Within DFT-HSE06, VScO3 (P63/mmc) (remark: another spin order may be lower) is found to have a magnetic moment of 2.0 μB per formula unit.
Within DFT-PBEsol, tetragonal Br2Cl4Cs2V (I4/mmm) is found to have a total spin moment of 1.00 μB per formula unit.
Within DFT-HSE06, Cs2AgCl4 (P4/mmm) is found to have a magnetic moment of 0.00 μB per formula unit.
Within r2SCAN+U, cubic Br12Cs4In3Pu (Im-3m) is found to have a magnetic moment of 0.00 μB per formula unit.
Within DFT-r2SCAN, CeHf2ON3 (Pnma) is found to have a magnetic moment of 0.00 μB/formula unit.
Within r2SCAN+U, monoclinic F6K2Mn3 (C2/m) is found to have a total spin moment of 0.00 μB/formula unit.
Within DFT-HSE06, hexagonal BC3Fe6Ho2 (P-6m2) (remark: another spin order may be lower) is found to have a magnetic moment of 10.05 μB per formula unit.
orthorhombic As3Ba3Ga (Cmce) was studied in r2SCAN+rVV10, where its magnetic moment equals 0.00 μB per formula unit.